Calculated properties

Crystal & Symmetry & Functional & Unit cell volume (Z = 4) [Å³] \\
\hline
rock-salt ZrC & Fm-3m & RPBE+SOC & 106.1 \\